ZnRuO4 (P21/c, No. 14) by r2SCAN -> total magnetic moment 0.00 μB per formula unit
SrAgAl (P63/mmc, No. 194) by r2SCAN -> total magnetic moment 0.00 μB per formula unit
La2NiGeO6 (R-3, No. 148) by r2SCAN+U -> total magnetic moment 0.00 μB per formula unit
Fe5Co2PdNi2 (P4/mmm, No. 123) by vdW-DF-cx (remark: another spin order may be lower) -> total magnetic moment 18.75 μB per formula unit